Calculated properties

## marcasite-type OsAs<sub>2</sub>
PBE+D3 results
unit cell volume (Z = 2): 101.3 Å³

## Sc<sub>2</sub>InYN<sub>4</sub> (C2/m)
r2SCAN results
unit cell volume: 201.2 Å³
number of formula units Z: 2

## Ca<sub>2</sub>PdH<sub>4</sub> (I4/mmm)
PBEsol results
unit cell volume: 166.9 Å³
number of atoms in the cell: 14
volume per atom: 11.92 Å³

## Cs<sub>2</sub>NaAsBr<sub>2</sub>Cl<sub>4</sub> (I4/mmm)
PBEsol results
unit cell volume: 603.2 Å³
number of atoms in the cell: 20

## WNb3S7Te (Pm)
r2SCAN+rVV10 results
unit cell volume (12 atoms): 243.9 Å³
volume per atom: 20.32 Å³

## Pt<sub>2</sub>Ag<sub>3</sub>Au<sub>3</sub> (Immm)
r2SCAN results
unit cell volume: 267.8 Å³
number of atoms in the cell: 16

## TiRuO3 (R3c)
PBE results
unit cell volume (hexagonal axes, 30 atoms): 312.2 Å³

## L12 TaRh<sub>3</sub>
PBEsol results
unit cell volume: 56.90 Å³
number of atoms in the cell: 4

## La<sub>5</sub>W<sub>2</sub>O<sub>12</sub> (C2/m)
r2SCAN results
unit cell volume: 582.9 Å³
number of atoms in the cell: 38

## FeNiTi2O6 (R3)
SevenNet-l3i5 (machine-learned potential) results
unit cell volume (hexagonal axes): 318.6 Å³
number of formula units Z: 3

## LuAuAl (P-6m2)
r2SCAN results
unit cell volume: 120.0 Å³
number of formula units Z: 2

## Ti<sub>2</sub>Si<sub>3</sub> (Fmmm)
PBEsol results
unit cell volume: 576.0 Å³
number of atoms in the cell: 40